First-principles data

Within r²SCAN with HSE06 band edges, a ScPt/gallium nitride (0001̄) Schottky contact (remark: this method failed its lab check) is found to have an n-type barrier height of 0.74 eV and a p-type barrier height of 2.41 eV.
Within r²SCAN+U, CsCr(PO4)2 (C2/m) is found to have a ⟨q_Bader⟩(Cs) of 0.93 e, a ⟨q_Bader⟩(Cr) of 2.24 e, a ⟨q_Bader⟩(P) of 3.87 e and a ⟨q_Bader⟩(O) of -1.36 e.
Within DFT (r2SCAN), Sc₂Ni₃Al (P6₃/mmc, No. 194) is found to have a hyperbolic bandwidth of 0.00 eV and a ⟨ε2^inter⟩ (800–2500 nm) of 38.
Within DFT (r2SCAN), Y₅Co₂Al₂ (Pbam, No. 55) is found to have an Y 4d contribution to N(EF) in states per eV per Y atom of 0.54, a Co 3d contribution to N(EF) in states per eV per Co atom of 0.49 and an Al 3p contribution to N(EF) in states per eV per Al atom of 0.34.